DFT results

When CaDyScSe4 (P2/m) is calculated with r2SCAN+rVV10, the volume of the unit cell (7 atoms) is 188.2 Å³.